According to r²SCAN, orthorhombic Ac2Po3S2 [#63] (remark: with spin-orbit coupling) has an energy above competing phases of 78 meV/atom.

According to r²SCAN+rVV10, triclinic MgNiGe3As4 [#2] has an energy above competing phases of 62 meV/atom.

According to r²SCAN, triclinic TlYbZnCl7 [#2] has an energy above competing phases of 12 meV/atom and a cohesive energy of 3.11 eV/atom.